Hf₃Se₅Te₃Ti (P3m1) | r²SCAN+rVV10 | conventional cell volume 316.8 Å³ | number of formula units Z 1
Cr₂FeO₅ (Amm2) | PBE+U | unit cell volume 366.7 Å³ | number of atoms in the cell 32
Cd₂MgSe₃ (P2₁) | PET-OMAD-S (machine-learned potential) | unit cell volume (Z = 2) 329.8 Å³
As₂KSn₂ (R3̄m) | PET-MAD-S 1.6 (machine-learned potential) | cell volume (hexagonal axes, 15 atoms) 422.1 Å³
CaCl₆RbSb (P312) | MACE-MPA-0+D3(BJ) (machine-learned potential) | unit-cell volume 303.6 Å³ | number of atoms in the cell 9
Cl₃HgTl (Pnma) | DFT-HSE06 | conventional cell volume (Z = 4) 632.8 Å³ | volume per atom 31.64 Å³
Ba₂ISe (R3̄m) | r²SCAN+rVV10 | volume of the unit cell (hexagonal axes, Z = 3) 462.6 Å³
NaK4NBr2 (R-3m) | DFT-r2SCAN | unit cell volume (hexagonal axes) 741.6 Å³ | number of atoms in the cell 24 | volume per atom 30.90 Å³
HfTeHBr (R3m) | optPBE-vdW | unit cell volume (hexagonal axes, Z = 3) 260.5 Å³
face-centered cubic Ti | MEAM (force field) | cell volume 70.60 Å³ | number of atoms in the cell 4
akimotoite (MgSiO3) (R-3) | PET-MAD-S 1.6+D3(BJ) (machine-learned potential) | unit cell volume (hexagonal axes, Z = 6) 260.0 Å³ | volume per atom 8.666 Å³
C₃GeNb₄ (P4̄3m) | WC | conventional cell volume 129.3 Å³ | number of atoms in the cell 8 | volume per atom 16.16 Å³
MAX-phase CGeTi₂ | r²SCAN+D4 | volume of the unit cell 105.6 Å³ | number of formula units Z 2
Fe2PtPd2Ni3 (Pmm2) | DFT-PBEsol | unit cell volume (Z = 1) 99.52 Å³ | volume per atom 12.44 Å³
ordered Hf₀.₂₅Zr₀.₇₅N (Cmmm) | MACE-MPA-0 (machine-learned potential) | unit cell volume (16 atoms) 193.5 Å³ | volume per atom 12.09 Å³
La4CO3 (Cmmm) | DFT-r2SCAN | unit cell volume (Z = 2) 289.1 Å³
NaBiO2 (P4mm) | DFT-PBEsol | unit cell volume (Z = 1) 61.22 Å³
Al₄GaGeRu₄ (Amm2) | DFT-r2SCAN | volume of the conventional unit cell 272.2 Å³ | number of formula units Z 2 | volume per atom 13.61 Å³
F₆GeLiRb (P312) | PBEsol+D3(BJ) | unit cell volume (9 atoms) 136.8 Å³
Al₅Pt₂Ti (P2/m) | DFT-PBEsol | volume of the conventional unit cell (8 atoms) 119.9 Å³ | volume per atom 14.99 Å³
LaRbS₆Ti₂ (P4/mmm) | DFT-PBE | unit cell volume (Z = 1) 219.5 Å³
orthorhombic ClNaO₄ (Cmcm) | MACE-MPA-0 (machine-learned potential) | conventional cell volume (24 atoms) 350.2 Å³
NbSi₄Ti₂Zr (Pmmm) | DFT-PBE | unit-cell volume 127.6 Å³ | number of atoms in the cell 8
PY (Fm3̄m) | DFT-PBE | unit cell volume (Z = 4) 182.1 Å³
Ta4C3N (I4/mmm) | DFT-r2SCAN | conventional cell volume 176.0 Å³ | number of atoms in the cell 16 | volume per atom 11.00 Å³
GeSe (Imm2) | r²SCAN+rVV10 | conventional cell volume 304.2 Å³ | number of atoms in the cell 12 | volume per atom 25.35 Å³
rhombohedral AlLaO₃ (R3̄c) | DFT-PBE | cell volume V (hexagonal axes, Z = 6) 336.2 Å³
Al₅As₂In₃P₆ (C2) | PET-MAD-S 1.6+D3(BJ) (machine-learned potential) | unit cell volume 723.0 Å³ | number of atoms in the cell 32
Bi₂O₄STh (R3̄m) | r²SCAN+rVV10 | volume of the unit cell (hexagonal axes) 405.1 Å³ | number of atoms in the cell 24 | volume per atom 16.88 Å³
InMo₄Se₈ (F4̄3m) | MACE-MPA-0 (machine-learned potential) | conventional cell volume (52 atoms) 1135 Å³ | volume per atom 21.83 Å³
GaSiZr₄ (I422) | WC | cell volume (Z = 2) 232.4 Å³ | volume per atom 19.36 Å³
NiO₂Sb (R3̄m) | r²SCAN+U | unit cell volume (hexagonal axes, 12 atoms) 155.6 Å³